crystal  symmetry  theory  result
SnSe (tin selenide)  #166  HSE06  volume of the conventional unit cell (hexagonal axes) 387.6 Å³; number of formula units Z 6; volume per atom 32.30 Å³
Bi7 O12 Sb1  #1  PBEsol  volume of the conventional unit cell (Z = 1) 349.7 Å³; volume per atom 17.49 Å³
scandium tungsten telluride Sc₂WTe₅  #2  r2SCAN+rVV10  volume of the conventional unit cell 931.2 Å³; number of formula units Z 4
platinum niobium germanide Pt₂NbGe₂  #139  vdW-DF2  volume of the conventional unit cell 187.9 Å³; number of formula units Z 2